First-principles data

compound	space group	system	functional	result
tetragonal Ru₃Pt₂Ni	P4/mmm, tetragonal	-0.75% biaxial strain in the (100) plane	GGA-PBEsol	density of states within about 0.2 eV of the Fermi energy 1.283 states/eV per atom; E_strain 2.574 meV/atom; mean in-plane stress σ_∥ (positive = tensile) -4.106 GPa
triclinic FeAl₃₁O₄₈	P1, triclinic	-	r²SCAN	ρ_calc 4.12 g/cc; energy relative to the most stable decomposition products 106 meV/atom; energy of cohesion 6.31 eV atom⁻¹
monoclinic SiTe₃	P2₁/c, monoclinic	-	r2SCAN+rVV10	mean atomic volume 34.7 A^3/atom
MgGeTeO6	P312	-	r²SCAN	mean atomic volume 10.8 A^3/atom